Crystal & Symmetry & Method & Result \\
\hline
Cs$_{3}$SiH$_{3}$I$_{2}$ & P3m1 & r2SCAN & cell volume 298.3 Å³; number of atoms in the cell 9 \\
Mg2TlAl2 & P2/m & HSE06 & cell volume (Z = 1) 105.2 Å³ \\
Mg$_{3}$HfAu$_{4}$ & P4/mmm & r2SCAN & cell volume (Z = 1) 143.9 Å³ \\
Al2S2Se & Cc & HISS+SOC & cell volume (Z = 4) 462.5 Å³; volume per atom 23.12 Å³ \\
AlVAs2I2 & Cm & PBE+D3(BJ) & cell volume (12 atoms) 312.0 Å³; volume per atom 26.00 Å³ \\
ordered Ba$_{0.5}$Ca$_{1.5}$Rh$_{3}$Cu & R3m & HSE06 & cell volume (hexagonal axes) 647.0 Å³; number of atoms in the cell 36; volume per atom 17.97 Å³ \\
Y$_{2}$Ni$_{2}$O$_{5}$ & C2/m & r²SCAN+U & cell volume (36 atoms) 410.4 Å³; volume per atom 11.40 Å³ \\
Hf$_{3}$O$_{4}$H$_{4}$ & P2$_{1}$/m & r2SCAN & cell volume 389.8 Å³; number of atoms in the cell 44 \\
ordered AcY$_{2}$O$_{4}$I$_{0.5}$Br$_{0.5}$ & I4/mmm & PBEsol & cell volume 604.0 Å³; number of atoms in the cell 32; volume per atom 18.87 Å³ \\
Sr2Au6Sn & Fm-3m & PBEsol & cell volume (Z = 4) 833.3 Å³ \\
Ge$_{3}$C & P3m1 & AM05 & cell volume (Z = 2) 138.0 Å³; volume per atom 17.25 Å³ \\
Li$_{4}$Pu$_{3}$ZrS$_{8}$ & R$\bar{3}$m & r2SCAN & cell volume (hexagonal axes, 48 atoms) 989.3 Å³ \\
SF$_{2}$ & P4$_{2}$/mnm & r²SCAN+rVV10 & cell volume 122.4 Å³; number of atoms in the cell 6; volume per atom 20.40 Å³ \\
Fe$_{3}$In$_{2}$ & R$\bar{3}$m & PET-OMat-S (machine-learned potential) & cell volume (hexagonal axes, Z = 6) 482.2 Å³; volume per atom 16.07 Å³ \\
CuTa3Nb2Ru6 & P4mm & HISS & cell volume (Z = 1) 182.2 Å³ \\
CoPtPdMn & Pmmm & MACE-MPA-0 (machine-learned potential) & cell volume (4 atoms) 56.52 Å³ \\
Ga$_{3}$Al$_{2}$PAs$_{4}$ & Cm & PBEsol & cell volume 451.6 Å³; number of formula units Z 2 \\
Cd$_{2}$SnSeS$_{3}$ & Cm & PBEsol & cell volume (14 atoms) 371.0 Å³ \\
TiNbGe & P3m1 & vdW-DF-cx & cell volume (3 atoms) 51.70 Å³ \\
BaSr$_{2}$SnO & P4/mmm & r2SCAN & cell volume (5 atoms) 146.2 Å³ \\
YCu$_{3}$Ga$_{2}$ & P6$_{3}$/mmc & PBEsol & cell volume (12 atoms) 188.3 Å³ \\
SrCuTeF & P4/nmm & AM05 & cell volume (Z = 2) 162.5 Å³ \\
WZrTe$_{4}$ & P2$_{1}$/m & PBE+D3(BJ) & cell volume (Z = 2) 318.9 Å³; volume per atom 26.58 Å³ \\
K2PuHfSe4 & #10 & r²SCAN+rVV10 & cell volume (Z = 1) 219.7 Å³ \\